When Ti2WNi in P4/mmm, tetragonal is calculated with MACE-MPA-0 (machine-learned potential), the unit cell volume is 59.43 Å³ and the number of formula units Z is 1.

We ran r2SCAN+rVV10 on Ba4Nb2WO12 in R3m and found that its conventional cell volume (hexagonal axes, Z = 3) is 804.8 Å³.

We ran r2SCAN on Sc2SbTe in P6_3/mmc, hexagonal and found that its unit cell volume is 204.5 Å³, its number of formula units Z is 2 and its volume per atom is 25.56 Å³.

We ran r2SCAN on Pt3CoSi4 in Cm and found that its unit cell volume (Z = 4) is 452.6 Å³ and its volume per atom is 14.14 Å³.

When 1T-LiTiS2 in P-3m1 is calculated with PET-OMat-S (machine-learned potential), the unit cell volume (4 atoms) is 63.79 Å³.

When Heusler Ru2TiSn in Fm-3m, cubic is calculated with BEEF-vdW, the cell volume V is 251.2 Å³ and the number of formula units Z is 4.

When Ru2PtCuAl2 in C2 is calculated with PET-OMat-S (machine-learned potential), the cell volume is 167.7 Å³ and the number of atoms in the cell is 12.

We ran rev-vdW-DF2 on CsInCl3 in I4/m, tetragonal and found that its conventional cell volume (Z = 20) is 3174 Å³.